Computed values

- alpha-aluminium oxide (space group R-3c), Hf substitutional on Al adjacent to a C substitutional on Al (Hf(Al)–C(Al)): DFT-HSE06 (remark: C_Al–Hf_Al(-2) has rearranged away from the named sites; the host may rearrange around C_Al(-3)) pair binding energy (isolated defects minus complex) for C(Al)′′′ + Hf(Al)• -> (C(Al)-Hf(Al))′′ 2.42 eV